Computed values

Task: estimate the r2SCAN meta-GGA result for K6MoPO6F5 (P3m1).
Answer: volume of the conventional unit cell 325.1 Å³ and number of formula units Z 1

Q: What does rMS-RPBEl give for trigonal YSc2Al3N6 (#164)?
A: The volume of the conventional unit cell (Z = 1) is 126.7 Å³.

Q: What does DFT (PBEsol) give for hexagonal NbSn2 (#181)?
A: The volume of the conventional unit cell (9 atoms) is 182.3 Å³ and the volume per atom is 20.25 Å³.

Q: What does MACE-MPA-0 (machine-learned potential) give for monoclinic LaTaN2O (#14)?
A: The volume of the conventional unit cell is 269.8 Å³, the number of atoms in the cell is 20 and the volume per atom is 13.49 Å³.

Task: estimate the vdW-DF3-opt2 result for tetragonal CuYCl4 (#82).
Answer: volume of the conventional unit cell (Z = 2) 312.9 Å³

Q: What does r2SCAN0 give for monoclinic ZnWO4 (#13)?
A: The volume of the conventional unit cell is 129.6 Å³ and the number of formula units Z is 2.

Task: estimate the PET-OMat-S (machine-learned potential) result for orthorhombic Rb2PdTe2 (#71).
Answer: volume of the conventional unit cell 363.3 Å³ and number of atoms in the cell 10

Task: estimate the MACE-MPA-0 (machine-learned potential) result for orthorhombic In3GaAs2Sb2 (#25).
Answer: volume of the conventional unit cell 250.2 Å³ and number of atoms in the cell 8

Q: What does SevenNet-0 (machine-learned potential) give for tetragonal Ga6P5As (#115)?
A: The volume of the conventional unit cell is 255.1 Å³ and the number of formula units Z is 1.

Q: What does DFT (PBEsol) give for rhombohedral Zr6ON (#155)?
A: The volume of the conventional unit cell (hexagonal axes) is 842.9 Å³, the number of atoms in the cell is 48 and the volume per atom is 17.56 Å³.

Q: What does AM05 give for trigonal Zr2S (#164)?
A: The volume of the conventional unit cell is 58.98 Å³ and the number of formula units Z is 1.

Task: estimate the DFT (PBEsol) result for fluorite-type AuGa2.
Answer: volume of the conventional unit cell (Z = 4) 225.4 Å³ and volume per atom 18.78 Å³